Computed values

| compound | symmetry | system | method | remark | result |
|---|---|---|---|---|---|
| Al2TeSe2 | I41md | interstitial Se | r2SCAN+rVV10 with HSE06 band edges | - | ZPL of the conduction-band-to-defect transition (initial charge state -1) 0.69 eV; lattice relaxation energy for electron capture by the -1 charge state 0.47 eV; mean phonon energy ħω for electron capture at q = -1 23 meV; lower bound on the Huang–Rhys factor S for electron capture in charge state -1 20.0; classical electron capture barrier for charge state -1 0.03 eV |
| Ba(NO3)Cl | Pnma | O vacancy, site 8d at 0.07 0.55 0.35 | r2SCAN with HSE06 band edges | further charges may be stable | ZPL of the conduction-band-to-defect transition (initial charge state +1) 3.59 eV; lattice relaxation energy for electron capture by the +1 charge state 1.68 eV; mean phonon energy ħω for electron capture at q = +1 113 meV; classical electron capture barrier for charge state +1 0.55 eV; photoluminescence peak energy for radiative recombination of a conduction-band electron with the defect in charge state +1 1.92 eV; emission FWHM at 300 K for electron capture in charge state +1 1.04 eV |
| rhombohedral In6O12Te | R-3 | Te vacancy | r2SCAN with HSE06 band edges | further charges may be stable | ZPL of the conduction-band-to-defect transition (initial charge state +4) 1.83 eV; lattice relaxation energy for electron capture by the +4 charge state 0.97 eV; mean phonon energy ħω for electron capture at q = +4 68 meV; classical electron capture barrier for charge state +4 0.19 eV; photoluminescence peak energy for radiative recombination of a conduction-band electron with the defect in charge state +4 0.86 eV; emission FWHM at 300 K for electron capture in charge state +4 0.65 eV |
| tetragonal BaO7Pr2Sc2 | P42/mnm | Ba vacancy | r2SCAN with HSE06 band edges | further charges may be stable | ZPL of the conduction-band-to-defect transition (initial charge state -1) 4.11 eV; lattice relaxation energy for electron capture by the -1 charge state 1.12 eV; mean phonon energy ħω for electron capture at q = -1 51 meV; lower bound on the Huang–Rhys factor S for electron capture in charge state -1 22.0; classical electron capture barrier for charge state -1 1.99 eV; photoluminescence peak energy for radiative recombination of a conduction-band electron with the defect in charge state -1 2.99 eV |